Sr3Ga2As4 (space group C2/m) by r²SCAN+rVV10 => enthalpy of formation -1.00 eV/atom
NaCuGaF6 (space group P-31c) by r2SCAN => enthalpy of formation -2.58 eV/atom
cubic manganese gallate (MnGa₂O₄) (space group Fd3̄m) by r²SCAN+U => enthalpy of formation -2.17 eV/atom
InGaPb2 (space group P2/c) by r2SCAN => enthalpy of formation 0.04 eV/atom
perovskite SrIrO₃ (space group Pnma) by SevenNet-l3i5 (machine-learned potential) => enthalpy of formation -1.57 eV/atom
tetragonal Al1 La5 Mg4 (space group P4/mmm) by BEEF-vdW (remark: doubtful: it includes the strain energy of another functional's geometry) => enthalpy of formation -0.17 eV/atom
trigonal C2 Hf3 In2 Zr1 (space group P3̄m1), ordered, space group P3̄m1, 0% unlike pairs by PET-OMat-S (machine-learned potential) => enthalpy of formation -0.74 eV/atom
monoclinic Al2 Ga1 N3 (space group Cm) by r²SCAN+rVV10 => enthalpy of formation -1.35 eV/atom
tetragonal Br5 Cs2 I1 Mo1 (space group I4mm) by SevenNet-l3i5 (machine-learned potential) => enthalpy of formation -1.22 eV/atom
trigonal boron sulfide (B₂S₃) (space group P3₁21) by r²SCAN+rVV10 => enthalpy of formation -0.44 eV/atom [lab value: B2S3 (phase not stated): formation enthalpy = -238.5 kJ/mol (298 K)]
trigonal In2 Ni1 Sb3 (space group P3) by r²SCAN+rVV10 => enthalpy of formation -0.16 eV/atom
triclinic PtC₈H₁₂S₄ (space group P1̄) by r²SCAN+rVV10 => enthalpy of formation -0.12 eV/atom
tetragonal Al3 Rh4 Sc1 (space group P4/mmm) by r2SCAN => enthalpy of formation -1.16 eV/atom
mercury indium sulfide thiospinel by r²SCAN+rVV10 => enthalpy of formation -0.66 eV/atom
triclinic Cl12 Cu5 Pd1 (space group P1̄) by r²SCAN+rVV10 => enthalpy of formation -0.78 eV/atom
orthorhombic Ga3 In2 N4 Sb1 (space group Imm2) by PET-MAD-S 1.6 (machine-learned potential) => enthalpy of formation -0.23 eV/atom
triclinic Bi2 Br7 Tl1 (space group P1̄) by r²SCAN+rVV10 => enthalpy of formation -0.84 eV/atom
orthorhombic Cu6 Ga1 Ge1 (space group Pmm2) by r2SCAN => enthalpy of formation -0.04 eV/atom
tetragonal Al3 Mo4 Ti1 (space group I4/mmm) by AM05 (remark: doubtful: it includes the strain energy of another functional's geometry) => enthalpy of formation -0.10 eV/atom
Ir2AgCu4 (space group R3m) by PBEsol => enthalpy of formation 0.12 eV/atom
AcCdPO (space group P4/nmm) by r2SCAN => enthalpy of formation -1.99 eV/atom
Zr6Rh5Cu (space group Immm) by r2SCAN => enthalpy of formation -0.69 eV/atom
Co3Al2B2 (space group Cmmm) by r2SCAN => enthalpy of formation -0.35 eV/atom
Y2CoPt4Ge3 (space group P-4m2) by r2SCAN => enthalpy of formation -0.86 eV/atom